[r2SCAN+rVV10] orthorhombic Sr2ZrO4 (space group Cmce, no. 64): cell volume V = 427.8 Å³, number of atoms in the cell = 28, volume per atom = 15.28 Å³
[LDA] tetragonal BaLaAlO4 (space group I4mm, no. 107): cell volume V (14 atoms) = 183.2 Å³
[GGA-PBE] rhombohedral In5NP2As2 (space group R3m, no. 160): cell volume V (hexagonal axes) = 764.7 Å³, number of atoms in the cell = 30
[GGA-PBE] tetragonal Nb4Pd3P8 (space group P-4m2, no. 115): cell volume V = 230.9 Å³, number of formula units Z = 1
[vdW-DF-cx] rhombohedral GaAl3O6 (space group R3, no. 146): cell volume V (hexagonal axes) = 270.1 Å³, number of formula units Z = 3
[MACE-MPA-0 (machine-learned potential)] monoclinic LaLuSe3 (space group C2/m, no. 12) (remark: doubtful: it relaxed to a cell whose proportions differ from the given one's by over 8%): cell volume V (20 atoms) = 594.3 Å³
[GGA-PBEsol] In4PAs3 (space group P-4m2): cell volume V (8 atoms) = 219.9 Å³, volume per atom = 27.49 Å³
[GGA-PBEsol] monoclinic GaAlNP (space group Cm, no. 8): cell volume V (16 atoms) = 239.4 Å³
[PET-OMAD-S+D3(BJ) (machine-learned potential)] NaTlCdS2 (space group C2/m): cell volume V (Z = 4) = 470.6 Å³
[LDA] trigonal Ta2CN (space group P-3m1, no. 164): cell volume V = 126.0 Å³, number of formula units Z = 3, volume per atom = 10.50 Å³
[HSE06] SrCaPd2Al6 (space group Amm2): cell volume V = 406.8 Å³, number of atoms in the cell = 20
[HISS] monoclinic Na2Ga2TeSe3 (space group C2, no. 5): cell volume V = 447.1 Å³, number of atoms in the cell = 16